r²SCAN predicts that GeSi3 (space group #122) has a bulk modulus of 91 GPa.

r²SCAN predicts that orthorhombic YF3 (space group #62) has a bulk modulus of 123 GPa.

r2SCAN+rVV10 gives VAg3Se3S (space group #160) a bulk modulus of 25 GPa.

r²SCAN gives Ba2InGaO5 (space group Imma) a bulk modulus of 111 GPa.

r²SCAN gives MnGdB4 (space group #55) a bulk modulus of 191 GPa.

r2SCAN+rVV10 gives C9H20LiN3O2S (space group #2) a bulk modulus of 10 GPa.

r²SCAN gives ZnNiDy (space group #62) a bulk modulus of 97 GPa.

r²SCAN predicts that BiSn3Hg4Ra8 (space group #123) has a bulk modulus of 25 GPa.

r²SCAN gives W3V5 (space group #65) a bulk modulus of 239 GPa.

r²SCAN predicts that AgAu5Ge (space group P4/mmm) has a bulk modulus of 123 GPa.

r²SCAN predicts that Ga3Pd4MgBa2 (space group #115) has a bulk modulus of 70 GPa.

r²SCAN gives Sc3GeN2 (space group #194) a bulk modulus of 150 GPa.

r²SCAN gives W5Si3 (space group I4/mcm) a bulk modulus of 288 GPa.

r²SCAN gives Cu2WTi3 (space group #123) a bulk modulus of 149 GPa.

r²SCAN gives K2B4O7 (space group #2) a bulk modulus of 48 GPa.

r2SCAN+U predicts that GaFeLa2O6 (space group #14) has a bulk modulus of 177 GPa.

r²SCAN predicts that Pd2Mg4Pr (space group #136) has a bulk modulus of 65 GPa.

r²SCAN gives Ru5Ta4Mg (space group #123) a bulk modulus of 211 GPa.

r2SCAN+U gives Fe8MnZn3O16 (space group #115) a bulk modulus of 181 GPa.

r²SCAN gives Al3Zr2 (space group #43) a bulk modulus of 115 GPa.

r²SCAN gives NbTi2B4 (space group #71) a bulk modulus of 250 GPa.

r2SCAN+rVV10 predicts that Pb2CaO2Br2 (space group #62) has a bulk modulus of 32 GPa.

PET-MAD, Reuss's bound at 300 K, on a structure that the potential relaxed and DFT didn't gives C16 Zr2Ni (space group I4/mcm) a bulk modulus of 100 GPa. As measured, it has a bulk modulus of 119 GPa (CuAl2 (C16) type, extrapolated to 0 K).

r²SCAN predicts that Ir5Ni (space group #59) has a bulk modulus of 345 GPa.

r2SCAN+rVV10 predicts that Au2IrBa8 (space group #12) has a bulk modulus of 12 GPa.

PET-OMAD-S (machine-learned potential) gives ZrHf3Sn4S12 (space group #6) a bulk modulus of 32 GPa.

r²SCAN gives Cu2C5NH4SCl (space group #7) a bulk modulus of 27 GPa.

HSE06+D3(BJ) predicts that HRhSe2 (space group #31) has a bulk modulus of 46 GPa.

r²SCAN predicts that RhMn4Hf5 (space group #123) has a bulk modulus of 131 GPa.

r²SCAN predicts that WZrB3 (space group #63) has a bulk modulus of 289 GPa.

r²SCAN gives La2Cu2Al (space group Immm) a bulk modulus of 56 GPa.

PBEsol gives YScTe6 (space group Amm2) a bulk modulus of 41 GPa.